{"compound": "Ca₂AuPd", "space_group": "P4/mmm", "method": "HISS+SOC", "unit cell volume [Å³]": 93.04, "number of atoms in the cell": 4}